First-principles data

When Na2Si3O7 in C2/c is calculated with r2SCAN, the cell volume (48 atoms) is 486.7 Å³.
When TiMoGe2Si2 in F222 is calculated with r2SCAN+SOC, the cell volume (Z = 4) is 349.4 Å³.
When Nb2PtPd3 in Pmm2 is calculated with r2SCAN, the cell volume is 93.83 Å³ and the number of formula units Z is 1.
We ran r2SCAN on La3Si4 in Immm and found that its cell volume is 335.9 Å³, its number of formula units Z is 2 and its volume per atom is 23.99 Å³.
We ran PET-MAD-S 1.6 (machine-learned potential) on Sr2Mg5Si3 in P4mm and found that its cell volume is 239.7 Å³ and its number of formula units Z is 1.
We ran PET-OMat-S (machine-learned potential) on ScInZnSe3 in Cmcm and found that its cell volume is 609.3 Å³ and its number of atoms in the cell is 24.
We ran MACE-MPA-0 (machine-learned potential) on CdSnSb2 in R3m and found that its cell volume (hexagonal axes, 12 atoms) is 432.0 Å³.
We ran r2SCAN on ScSb in P63/mmc and found that its cell volume is 103.9 Å³ and its number of formula units Z is 2.